According to HSE06, Ba(SH)I in P63mc, No. 186 has a theoretical band gap of 4.8 eV.

According to GW (G0W0@r2SCAN), Cd2Sn2SbP3 in C2, No. 5 has a theoretical direct gap Eg^dir of 0.75 eV, a VBM quasiparticle weight Z of 0.74, a quasiparticle weight at the conduction band minimum of 0.75, a theoretical Eg^SOC of 0.70 eV and a theoretical lowest direct energy gap with spin–orbit effects of 0.70 eV.

According to r2SCAN, ScZn2Al in Ama2, No. 40 has an imaginary dielectric function ε2 (interband only) at 3 eV of 12 and an imaginary dielectric function ε2 (interband only) at 5 eV of 11.

At the r2SCAN+rVV10 with HSE06 band edges level, an InSe (0001) [P-6m2]/cubic RuSi (100) stack shows a band offset VBM(InSe) − VBM(RuSi) of -0.78 eV and a band offset CBM(InSe) − CBM(RuSi) of -0.37 eV.

According to r2SCAN, the calcium titanate (10-11) surface in R-3, No. 148 (4.4 Å thick layer) has a valence band maximum below the vacuum level of 5.2 eV.

According to r2SCAN, NiRh2Ir9 in P4/mmm has a Ni 3d PDOS at EF (states/eV/Ni atom) of 0.88, a Rh 4d PDOS at EF (states/eV/Rh atom) of 0.91 and an Ir 5d PDOS at EF (states/eV/Ir atom) of 0.96.

At the r2SCAN level, Zn2TaN3 in Cmc21, No. 36 shows an ε_inf of 6.36, an ionic dielectric constant ε_ion of 5.78, a refraction index of 2.52, an optical anisotropy Δn of 0.062, an electronic zero-frequency reflectivity R(0) of 0.187 and an αel of 11.6 Å³ per formula unit.

At the HSE06 (with r2SCAN's spin-orbit coupling added) level, Pb4(CO3)Br6·H2O in P21/m, No. 11 (gap: HSE06, wavelength: 589, thickness: 500) shows a theoretical Eg^SOC of 3.29 eV and a theoretical Eg^dir − Eg (with SOC) of 0.01 eV.

According to HSE06, A15 niobium-tin ([111] axis strained by +2%, remaining dimensions unchanged) has an electronic density of states near the Fermi level (within about 0.2 eV) of 1.106 states/eV per atom, an energy difference ΔE with respect to the unstrained lattice of 0.800 meV per atom and a uniaxial stress (+ tensile, − compressive) of 3.069 GPa.

According to HSE06, La2ZnO4 in P42/ncm, No. 138 has a theoretical direct gap Eg^dir of 3.13 eV and a theoretical Eg^SOC of 3.14 eV.

At the HSE06 level, CsAgB2Cl8 in P-3, No. 147 shows a theoretical band gap of 5.7 eV.

At the HSE06 level, Zn15Be16SnTe32 in I-4m2, No. 119 shows a theoretical Eg^SOC of 1.54 eV, a crystal density of 5.33 g/cc and an energy above the convex hull of competing phases of 53 meV per atom.

According to r2SCAN with HSE06 band edges, an oxygen self-interstitial (O_{i}) in Zn4B6O13 in I-43m, No. 217 has a zero-phonon transition energy for hole capture by the q = -1 defect of 3.16 eV, a lattice relaxation energy for hole capture by the -1 charge state of 1.90 eV, a peak photon energy emitted if hole capture by the -1 charge state is radiative of 1.26 eV and an emission linewidth at room temperature for hole capture by the -1 charge state of 0.78 eV.

According to r2SCAN, Sc4Ir5Zn in P4/mmm, No. 123 has a (ρλ)_max (worst transport axis) of 18.4 ×10⁻¹⁶ Ω m².

At the r2SCAN+rVV10 level, monoclinic Pd5B2 (11-1) on top of cubic ZrN (100) shows an ideal work of separation (W_sep) of 2.52 J m-2, a shortest interatomic distance across the interface of 2.17 Å and a work function of Pd5B2 minus that of ZrN of 2.71 eV.

According to r2SCAN, Y5MgRh4 in P4/mmm, No. 123 has a real permittivity ε′ at 633 nm of -4.0 and an absorptive part ε2 of the complex permittivity for 633 nm light of 9.3.

At the rVV10 level, BaMg2PtAu in I4mm, No. 107 shows an electronic density of states near the Fermi level (within about 0.2 eV) of 0.430 states/eV per atom.

According to r2SCAN+U, ordered Hf0.5Ti0.5O2 in P2/c, No. 13 has a crystal density of 7.23 g/cc. When Hf0.5Ti0.5O2 (Pbcn) is measured, the density is 7.21 g/cm³.

At the r2SCAN+rVV10 level, Ba4Cu in Cmce, No. 64 shows a barium 5p occupation number per atom of 6.0, an occupied Ba 5p band centre relative to EF of -14.53 eV, a copper 3d occupation number per atom of 9.9 and an occupied Cu 3d band centre relative to EF of -2.98 eV.

According to r2SCAN, Sc6AsSe5 in C2/m, No. 12 has an average QTAIM atomic volume of Sc of 11.5 Å^3, an average QTAIM atomic volume of As of 29.6 Å^3 and an average QTAIM atomic volume of Se of 29.4 Å^3.

According to r2SCAN, Sc4S3 in Cmmm has a vibrational contribution to the free energy at 50 K of 44 meV per atom, a vibrational contribution to the free energy at 100 K of 42 meV per atom, a vibrational contribution to the free energy at 200 K of 29 meV per atom, a vibrational contribution to the free energy at 298 K of 7 meV per atom, a vibrational contribution to the free energy at 600 K of -101 meV per atom and a vibrational contribution to the free energy at 1000 K of -303 meV per atom.

According to HSE06+BSE, Ag3TiF7 in Cm, No. 8 has a binding energy of the first direct exciton of 1.167 eV and an EX (lowest bright state) of 2.895 eV.

According to r2SCAN+D3(BJ), Ba2AgSb in Fm-3m has a theoretical band gap of 0.4 eV.

According to PBEsol, the (101) surface of Pd5InAs in P4/mmm has an E_surf of 1.5 J m-2.